Simulation summary

compound; symmetry; functional; remark; result
Rb4CeAc3S8; R-3m; r2SCAN+rVV10; -; "unit cell volume (hexagonal axes) 1525 Å³; number of atoms in the cell 48"
Ba2Ag(PO4)2; P2_1/c; r2SCAN meta-GGA; -; unit cell volume (Z = 2) 410.0 Å³
MoPtGa; Cmmm; HISS+SOC; doubtful: it relaxed to a cell whose proportions differ from the given one's by over 8%; unit cell volume (12 atoms) 179.2 Å³
ordered Hf0.5Zr0.25Ti0.25O2; P-42m; MACE-MPA-0 (machine-learned potential); -; "unit cell volume 132.5 Å³; number of atoms in the cell 12; volume per atom 11.04 Å³"
YGe2NbO8; I-4m2; DFT-LDA; -; unit cell volume (24 atoms) 284.3 Å³
Ag3CuCl4; I-42m; r2SCAN meta-GGA; -; unit cell volume (Z = 2) 394.3 Å³
CaLu2S4; Imma; r2SCAN meta-GGA; -; "unit cell volume 672.3 Å³; number of formula units Z 4"
alpha-PbO; P4/nmm; r2SCAN+rVV10; -; "unit cell volume 79.68 Å³; number of atoms in the cell 4"
Na4FeO2F3; P3m1; r2SCAN+U; -; unit cell volume (Z = 2) 226.2 Å³
Al2GeS2; P-3m1; r2SCAN+D4; -; "unit cell volume 221.1 Å³; number of atoms in the cell 10; volume per atom 22.11 Å³"
Y2Pd2Pt4P; I4/mmm; r2SCAN meta-GGA; -; "unit cell volume 317.3 Å³; number of formula units Z 2; volume per atom 17.63 Å³"
Sc4Se3Te3; C2/m; MACE-MPA-0+D3(BJ) (machine-learned potential); -; "unit cell volume 508.6 Å³; number of formula units Z 2"